{"formula": "HfTiN2", "sg": "I41/amd", "xc": "PBEsol+SOC", "electron-phonon interaction constant λ_el-ph": 0.83, "relative contribution of the three lowest phonon branches to λ [%]": 18, "superconducting T_c [K]": 12, "anisotropic T_c [K]": 12, "superconducting transition temperature from the McMillan formula [K]": 13, "Allen–Dynes T_c [K]": 13}
{"formula": "TaW", "sg": "Imma", "xc": "r²SCAN", "electron-phonon interaction constant λ_el-ph": 0.34, "relative contribution of the three lowest phonon branches to λ [%]": 34, "superconducting T_c [K]": 0.00, "anisotropic T_c [K]": 0.00, "phonon-enhanced Sommerfeld coefficient [mJ/(K² mol of formula units)]": 4.1, "sum of the spin-up and spin-down DOS at the Fermi energy [per eV per atom]": 0.65}
{"formula": "rhombohedral Mg2Ni3Ga", "sg": "R-3m", "xc": "r²SCAN", "electron-phonon interaction constant λ_el-ph": 0.15, "relative contribution of the three lowest phonon branches to λ [%]": 21, "superconducting T_c [K]": 0.00, "anisotropic T_c [K]": 0.00, "phonon-enhanced Sommerfeld coefficient [mJ/(K² mol of formula units)]": 5.9, "sum of the spin-up and spin-down DOS at the Fermi energy [per eV per atom]": 0.36}
{"formula": "BaSi", "sg": "Cmcm", "xc": "r²SCAN", "electron-phonon interaction constant λ_el-ph": 0.16, "relative contribution of the three lowest phonon branches to λ [%]": 29, "superconducting T_c [K]": 0.00, "anisotropic T_c [K]": 0.00, "phonon-enhanced Sommerfeld coefficient [mJ/(K² mol of formula units)]": 1.4, "sum of the spin-up and spin-down DOS at the Fermi energy [per eV per atom]": 0.26}
{"formula": "orthorhombic Ta2C", "sg": "Pnnm", "xc": "PBEsol+SOC", "electron-phonon interaction constant λ_el-ph": 0.21, "relative contribution of the three lowest phonon branches to λ [%]": 27, "superconducting T_c [K]": 0.00, "anisotropic T_c [K]": 0.00, "phonon-enhanced Sommerfeld coefficient [mJ/(K² mol of formula units)]": 2.0, "sum of the spin-up and spin-down DOS at the Fermi energy [per eV per atom]": 0.24, "measured": "Ta2C (P-3m1): superconducting temperature 3.26 K"}
{"formula": "ThPd2Ge2", "sg": "I4/mmm", "xc": "r²SCAN", "electron-phonon interaction constant λ_el-ph": 0.49, "relative contribution of the three lowest phonon branches to λ [%]": 41, "superconducting T_c [K]": 0.71, "anisotropic T_c [K]": 0.87, "superconducting transition temperature from the McMillan formula [K]": 0.81, "Allen–Dynes T_c [K]": 0.82}
{"formula": "YPtP", "sg": "P-6m2", "xc": "r²SCAN", "electron-phonon interaction constant λ_el-ph": 0.41, "relative contribution of the three lowest phonon branches to λ [%]": 42, "superconducting T_c [K]": 0.30, "anisotropic T_c [K]": 0.46, "superconducting transition temperature from the McMillan formula [K]": 0.36, "Allen–Dynes T_c [K]": 0.37}
{"formula": "orthorhombic TaNbPt2", "sg": "Cmmm", "xc": "r²SCAN", "electron-phonon interaction constant λ_el-ph": 0.33, "relative contribution of the three lowest phonon branches to λ [%]": 27, "superconducting T_c [K]": 0.00, "anisotropic T_c [K]": 0.13, "phonon-enhanced Sommerfeld coefficient [mJ/(K² mol of formula units)]": 6.6, "sum of the spin-up and spin-down DOS at the Fermi energy [per eV per atom]": 0.53}
{"formula": "tetragonal CaLa4Te5", "sg": "I4/mmm", "xc": "PBEsol+SOC", "electron-phonon interaction constant λ_el-ph": 0.37, "relative contribution of the three lowest phonon branches to λ [%]": 19, "superconducting T_c [K]": 0.00, "anisotropic T_c [K]": 0.00, "phonon-enhanced Sommerfeld coefficient [mJ/(K² mol of formula units)]": 20, "sum of the spin-up and spin-down DOS at the Fermi energy [per eV per atom]": 0.61}
{"formula": "rhombohedral Sc8As4PS3", "sg": "R-3m", "xc": "r²SCAN", "electron-phonon interaction constant λ_el-ph": 0.25, "relative contribution of the three lowest phonon branches to λ [%]": 4, "superconducting T_c [K]": 0.00, "anisotropic T_c [K]": 0.00, "phonon-enhanced Sommerfeld coefficient [mJ/(K² mol of formula units)]": 14, "sum of the spin-up and spin-down DOS at the Fermi energy [per eV per atom]": 0.30}
{"formula": "η2-CuAl", "xc": "r²SCAN", "electron-phonon interaction constant λ_el-ph": 0.20, "relative contribution of the three lowest phonon branches to λ [%]": 14, "superconducting T_c [K]": 0.00, "anisotropic T_c [K]": 0.00, "phonon-enhanced Sommerfeld coefficient [mJ/(K² mol of formula units)]": 1.1, "sum of the spin-up and spin-down DOS at the Fermi energy [per eV per atom]": 0.19}
{"formula": "orthorhombic Ca2NiSi3", "sg": "Fmmm", "xc": "r²SCAN", "electron-phonon interaction constant λ_el-ph": 0.28, "relative contribution of the three lowest phonon branches to λ [%]": 10, "superconducting T_c [K]": 0.00, "anisotropic T_c [K]": 0.00, "phonon-enhanced Sommerfeld coefficient [mJ/(K² mol of formula units)]": 6.8, "sum of the spin-up and spin-down DOS at the Fermi energy [per eV per atom]": 0.38}
{"formula": "tetragonal ScCu2Si2", "sg": "I4/mmm", "xc": "r²SCAN", "electron-phonon interaction constant λ_el-ph": 0.17, "relative contribution of the three lowest phonon branches to λ [%]": 24, "superconducting T_c [K]": 0.00, "anisotropic T_c [K]": 0.00, "phonon-enhanced Sommerfeld coefficient [mJ/(K² mol of formula units)]": 2.8, "sum of the spin-up and spin-down DOS at the Fermi energy [per eV per atom]": 0.20}
{"formula": "tetragonal YAg2Si2", "sg": "I4/mmm", "xc": "r²SCAN", "electron-phonon interaction constant λ_el-ph": 0.20, "relative contribution of the three lowest phonon branches to λ [%]": 17, "superconducting T_c [K]": 0.00, "anisotropic T_c [K]": 0.00, "phonon-enhanced Sommerfeld coefficient [mJ/(K² mol of formula units)]": 2.7, "sum of the spin-up and spin-down DOS at the Fermi energy [per eV per atom]": 0.19}
{"formula": "orthorhombic CaLaPt2", "sg": "Amm2", "xc": "r²SCAN", "electron-phonon interaction constant λ_el-ph": 0.28, "relative contribution of the three lowest phonon branches to λ [%]": 32, "superconducting T_c [K]": 0.00, "anisotropic T_c [K]": 0.00, "phonon-enhanced Sommerfeld coefficient [mJ/(K² mol of formula units)]": 5.9, "sum of the spin-up and spin-down DOS at the Fermi energy [per eV per atom]": 0.49}
{"formula": "trigonal PdAuBi2", "sg": "P-3m1", "xc": "r²SCAN", "electron-phonon interaction constant λ_el-ph": 0.55, "relative contribution of the three lowest phonon branches to λ [%]": 45, "superconducting T_c [K]": 0.80, "anisotropic T_c [K]": 0.82, "superconducting transition temperature from the McMillan formula [K]": 0.91, "Allen–Dynes T_c [K]": 0.93}